Within PBEsol, for the best-conducting or the mean polarisation, ScTc3C (No. 221) (wavelength: 633, thickness: 10) (remark: above a zero of ε1 at 1.52 eV that is too damped to count) is found to have a ħω_p of the lowest plasmon (most conductive polarisation or polarisation average) of 11.77 eV.
Within a learned potential, quasi-harmonic to first order, on a structure that the potential relaxed and DFT didn't, Li6AuZn (Pm-3) is found to have a direction-averaged linear CTE at 300 K (MLIP) of 34.0 ppm/K, a MLIP-predicted mode-averaged Gruneisen parameter at T = 300 K of 1.28, a MLIP-predicted isochoric thermal pressure coefficient at 300 K of 2.91 MPa/K, an a-axis CTE at 300 K (MLIP) of 34.0 ppm/K, an α_b (300 K, MLIP) of 34.0 ppm/K and an axial thermal expansivity (1/c)(dc/dT) at 300 K from an ML potential of 34.0 ppm/K.